Within HSE06+D3(BJ), P$_{2}$SSe$_{2}$ (C2/m) is found to have a unit cell volume of 402.1 Å³ and a number of formula units Z of 4.

Within r²SCAN+rVV10, BiPdSr (I4$_{1}$md) is found to have a unit cell volume of 340.2 Å³ and a number of formula units Z of 4.

Within r²SCAN, HfGaAuO$_{3}$ (P2$_{1}$/c) is found to have a cell volume V of 320.6 Å³ and a number of formula units Z of 4.

Within PET-MAD-S 1.6 (machine-learned potential), Hg$_{2}$Zn$_{2}$Cd$_{2}$S$_{3}$Se$_{3}$ (Cm) is found to have a conventional cell volume of 604.7 Å³, a number of formula units Z of 2 and a volume per atom of 25.20 Å³.

Nb$_{4}$LiO$_{5}$F (P4/mmm) was studied in r²SCAN, where its volume of the unit cell (Z = 1) equals 141.1 Å³.

Within GGA-PBEsol, V3Mo4 (I4/mmm) is found to have a volume of the unit cell of 199.0 Å³ and a number of formula units Z of 2.

Within LDA, Pb$_{3}$Mg$_{2}$S$_{5}$ (R$\bar{3}$m) is found to have a unit-cell volume (hexagonal axes, Z = 3) of 649.8 Å³.

Ti3SnO (Pm-3m) was studied in MS-B86bl (remark: doubtful), where its unit cell volume (5 atoms) equals 74.96 Å³ and its volume per atom equals 14.99 Å³.

Within rev-vdW-DF2, Hf$_{3}$Se$_{2}$ (I4/mmm) is found to have a unit cell volume of 211.1 Å³, a number of atoms in the cell of 10 and a volume per atom of 21.11 Å³.

Within SevenNet-l3i5 (machine-learned potential), Co$_{3}$Hf (Pm$\bar{3}$m) is found to have a cell volume of 51.83 Å³, a number of formula units Z of 1 and a volume per atom of 12.96 Å³.

Al$_{3}$Pt$_{2}$Mo$_{2}$Ti (P4mm) was studied in HISS+SOC, where its volume of the unit cell (Z = 1) equals 119.5 Å³ and its volume per atom equals 14.93 Å³.

CuPbF$_{4}$ (R$\bar{3}$) was studied in GGA-PBE, where its volume of the conventional unit cell (hexagonal axes, 54 atoms) equals 945.5 Å³.

Sn$_{2}$TiSr$_{2}$BaO$_{9}$ (P$\bar{3}$m1) was studied in GGA-PBE, where its unit cell volume equals 203.7 Å³, its number of atoms in the cell equals 15 and its volume per atom equals 13.58 Å³.

Within r²SCAN, GaZr$_{4}$Sc (Cmmm) is found to have a unit cell volume of 260.5 Å³ and a number of atoms in the cell of 12.

thortveitite (Sc$_{2}$Si$_{2}$O$_{7}$) (C2/m) was studied in r²SCAN+rVV10, where its conventional cell volume (Z = 2) equals 251.2 Å³.

CrCdNaF$_{6}$ (P$\bar{3}$1c) was studied in PBE+U, where its cell volume V (18 atoms) equals 248.0 Å³.